Experimentally, SrAl2O4 (P21) has a refractive index of 1.663 (at 589 nm, greatest principal value) and a refractive index of 1.649 (at 589 nm, least principal value). SrAl2O4 in #62 was studied in r2SCAN shifted to the HSE06 gap, where its RI at 589 nm (along a) equals 1.82, its real part of the refractive index for E ∥ b at 589 nm equals 1.81 and its refractive index for 589 nm light polarised parallel to the c-axis equals 1.80.

CsAcVS4 in #11 was studied in r2SCAN+rVV10 shifted to the HSE06 gap, where its n (λ = 589 nm, E at 9° to b) equals 2.19, its index of refraction at 589 nm almost perpendicular to the ab-plane equals 2.23 and its index of refraction at 589 nm along a principal axis tilted 3° from a equals 2.95.

Within r2SCAN+rVV10 shifted to the HSE06 gap, CsNpPuCl6 in #15 is found to have a real part of the refractive index for E ∥ b at 589 nm of 1.42, an index of refraction at 589 nm almost perpendicular to the ab-plane of 1.75 and an index of refraction at 589 nm along a principal axis tilted 9° from a of 1.85.

PbAcCuS3 in #11 was studied in r2SCAN+rVV10 shifted to the HSE06 gap, where its index of refraction at 589 nm almost perpendicular to the ab-plane equals 2.80, its real part of the refractive index for E ∥ b at 589 nm equals 2.85 and its index of refraction at 589 nm along a principal axis tilted 4° from a equals 2.87.

Within r2SCAN shifted to the HSE06 gap, CuPSe3 in #136 is found to have a RI at 589 nm (polarization ⊥ c) of 3.09 and a refractive index for 589 nm light polarised parallel to the c-axis of 3.45.

Within r2SCAN shifted to the HSE06 gap, Fr3KTe2O8 in P-3m1 is found to have a RI at 589 nm (polarization ⊥ c) of 1.71 and a refractive index for 589 nm light polarised parallel to the c-axis of 1.75.

Within r2SCAN+rVV10 shifted to the HSE06 gap, C23H14N2 in #4 is found to have a real part of the refractive index for E ∥ b at 589 nm of 1.76, an index of refraction at 589 nm along a principal axis tilted 5° from a of 2.18 and an index of refraction at 589 nm almost perpendicular to the ab-plane of 2.98.

NaCr3Se3 in P63/m was studied in r2SCAN shifted to the HSE06 gap, where its RI at 589 nm (polarization ⊥ c) equals 2.99 and its refractive index for 589 nm light polarised parallel to the c-axis equals 2.55.

RbH2ICl8 in #2 was studied in r2SCAN+rVV10 shifted to the HSE06 gap, where its index of refraction at 589 nm along a principal axis tilted 30° from a equals 2.15, its n (λ = 589 nm, E at 33° to c) equals 2.16 and its n (λ = 589 nm, E at 54° to b) equals 2.21.

Rb3Pr2YSe6 in #12 was studied in r2SCAN+rVV10 shifted to the HSE06 gap, where its n(589 nm, E ⊥ ab) equals 2.31, its real part of the refractive index for E ∥ b at 589 nm equals 2.47 and its RI at 589 nm (along a) equals 2.47.

PbIBr in #156 was studied in r2SCAN+rVV10 shifted to the HSE06 gap, where its RI at 589 nm (polarization ⊥ c) equals 2.52 and its refractive index for 589 nm light polarised parallel to the c-axis equals 2.43.

C12H11ClN2O in #4 was studied in r2SCAN+rVV10 shifted to the HSE06 gap, where its real part of the refractive index for E ∥ b at 589 nm equals 1.73, its n (λ = 589 nm, E at 14° to c) equals 1.78 and its index of refraction at 589 nm along a principal axis tilted 21° from a equals 1.97.